At the DFT (r2SCAN) level, silver diphosphide (AgP₂) (P2₁/c, monoclinic) shows a maximum phonon frequency of 474 cm-1, an arithmetic mean of the phonon frequencies of 229 cm-1, a Debye temperature from the mean lattice vibrational frequency of 440 K, a widest gap in the phonon density of states of 93 cm-1, an energy of zero-point lattice vibrations of 42.7 meV per atom and a c_V(298 K) of 0.387 J/(g K).
At the mBJ level, PbGeSi₄N₈ (I4̄, tetragonal) shows a CBM effective mass of 0.46 m_e.
According to a search for surface states (r²SCAN), magnesium germanium diphosphide (MgGeP₂) (Pna2₁, orthorhombic) (remark: may differ on a face or cut of like energy) has a surface band gap (semilocal DFT) of 1.49 eV.
According to DFT (r2SCAN), KPd₂S₃ (R3̄m, rhombohedral) has an E_f of -0.72 eV/atom.
At the DFT (r2SCAN) level, Ba3SrP2N6 (P-3m1) shows a volume per atom of 19.4 A^3/atom.
At the DFT (r2SCAN) level, Ti8Ni3Ag (P4/mmm) shows a plasma frequency ω_p of 2.85 eV, a root mean square (RMS) electron velocity on the Fermi surface of 2.76 ×10⁵ m/s, a ρλ of 18.0 ×10⁻¹⁶ Ω m², a minimum plasma frequency of 2.31 eV, a largest principal plasma frequency of 3.08 eV and a resistivity–mean free path product along the best axis of 15.3 ×10⁻¹⁶ Ω m².
At the DFT (r2SCAN) level, ilmenite-type calcium tin oxide(011̄2) (outermost layer O, subsurface O and Ca) shows an E_surf of 1.15 J/m^2.
At the DFT (r2SCAN) level, Ca3Mg2Ni13 (R-3m) shows a fractional change in magnetic moment per fractional change in volume of 1.98 and a B of 120 GPa.
At the hybrid DFT (HSE06) level, Zn₂GeTe₄ (I4̄2m, tetragonal) (uniaxial [100] strain of -0.75%) shows a volume per atom of 31.2 A^3/atom.
At the r²SCAN+rVV10 level, K₃PuSb₂Se₆ (C2/m, monoclinic) shows a volume per atom of 29.3 A^3/atom.
At the rev-vdW-DF2 level, 1T-HfTe2 (P-3m1) shows a volume per atom of 29.8 A^3/atom.
At the r²SCAN+rVV10 level, a-Ge₀.₃₂As₀.₁₃Se₀.₅₅ (remark: a learned potential made the glass) shows a volumetric mass density of 4.47 g/cm^3.
At the r²SCAN+rVV10 level, the 119Sn Mössbauer spectrum of CsBa₂SnS₄Cl (I4/mcm, tetragonal) shows a Sn Mössbauer isomer shift with respect to CaSnO₃ or SnO₂ of 1.20 mm/s, a tin quadrupole splitting Δ of 0.48 mm/s, a Sn-site V_zz of -5.81 ×10²¹ V/m² and a Sn quadrupolar asymmetry parameter η_Q of 0.00.
According to DFT (PBEsol), YWN3 (C2/m) has a Voigt–Reuss–Hill shear modulus of 69.25 GPa, a Hill Young's modulus E_H of 181.8 GPa, a VRH Poisson's ratio of 0.313, a longitudinal wave velocity of the polycrystalline aggregate of 5.860 km s⁻¹ and a transverse acoustic velocity v_T in polycrystalline form of 3.059 km s⁻¹.
At the DFT (r2SCAN) level, Si substituting for Ge in CuGeAsS (R3m) (1 in 13) shows a DOS within ~0.4 eV of E_F of 0.091 states/eV per atom.
According to DFT (LDA), W₂GeC (P6₃/mmc, hexagonal) has a DOS within ~0.2 eV of E_F of 0.497 states/eV per atom.
At the r²SCAN and r²SCAN+rVV10 level, Sr₄BiAsO (I4mm, tetragonal) (remark: signs depend on the cell's orientation) shows an ionic contribution to the electro-optic coefficient r13 of 1.35 pm/V, an ionic contribution to the electro-optic coefficient r51 of 0.77 pm/V and an ionic contribution to the electro-optic coefficient r33 of -0.46 pm/V.
According to hybrid DFT (HSE06), FePd₃Cu(001) (Cmcm, orthorhombic) (7.7 Å slab) has a theoretical band-gap energy of 0.00 eV.
At the DFT (PBEsol) level, cubic perovskite SrCrO3 (Pm-3m) shows an intrinsic resistivity at 300 K of 32.0 μΩ·cm. Measurements on SrCrO3 (Pm-3m) find a resistivity of 400 μΩ cm (perovskite, 300 K).
According to hybrid DFT (HSE06), Fr₃CmSb₂O₆ (P3̄m1, trigonal) has a theoretical band-gap energy of 3.60 eV.
According to DFT (r2SCAN), Sr₃Cu₂Al₇ (R3̄m, rhombohedral) has a CIELAB lightness of 82, a color coordinate a* of -1, a CIE b* of 3 and a CIELAB chroma of 3.
At the DFT (r2SCAN) level, SrGe(BO₃)₂ (R3̄, rhombohedral) (T/K = 300) shows a frequency at 50% cumulative lattice thermal conductivity for 100 nm grains of 97 cm-1 and a frequency at 90% cumulative lattice thermal conductivity for 100 nm grains of 242 cm-1.
At the HSE06 + SOC level, p-type conduction in Ba₂TiS₄ (P2₁/m, monoclinic) shows a thermoelectric power (TEP) at 900 K with doping of 1e+18 per cubic centimetre of 741 μV K⁻¹, a thermoelectric power (TEP) at 900 K with doping of 1e+19 per cubic centimetre of 542 μV K⁻¹, a thermoelectric power (TEP) at 900 K with doping of 1e+20 per cubic centimetre of 344 μV K⁻¹ and a thermoelectric power (TEP) at 900 K with doping of 1e+21 per cubic centimetre of 148 μV K⁻¹.
According to DFT (r2SCAN), AgSnBi(100) (I4mm, tetragonal) (5.0 Å slab) (remark: doubtful: it includes the strain energy of another functional's geometry) has an E_surf of 0.43 J/m^2.